Computed values

MS2 predicts that inverse Heusler Fe₂CoGa (remark: in its own antiferromagnetic order) has a magnetic moment per formula unit of 0.00 μB.
r2SCAN+rVV10 gives Cd₃TeSe₂ (Fdd2) a total magnetic moment per formula unit of 0.00 μB.
r²SCAN predicts that Co₈GeSi₇ (Pm) (remark: another spin order may be lower) has a net magnetic moment of 3.62 μB per formula unit.
PBEsol+SOC predicts that Hf₂Co₃Ni₄ (C2/m) (remark: other calculations of this phase find no net moment) has a magnetic moment per formula unit of 3.01 μB.
r2SCAN+U+rVV10 gives MnFeO₂(OH) (I4₁/a) a net magnetic moment of 5.00 μB/formula unit.
GGA-PBEsol gives cobalt monoselenide (P6₃/mmc) a total spin moment of 0.00 μB/formula unit.
r²SCAN gives HfB₄O₈ (C2/c) a total spin moment of 0.00 μB per formula unit.
r2SCAN+rVV10 predicts that CsSrCl3 (Pnma) has a magnetic moment of 0.00 μB per formula unit.